Formula & Space group & Functional & Single-crystal elastic constant C44 [GPa] & Single-crystal elastic constant C55 [GPa] & Single-crystal elastic constant C66 [GPa] \\
\hline
SnSeS & Pmn21 & r2SCAN+rVV10 & 10.0 & 8.4 & 44.2 \\